DFT results

Within r2SCAN, Ag3Au5S4 in R-3m is found to have a unit cell volume (hexagonal axes, 72 atoms) of 1497 Å³.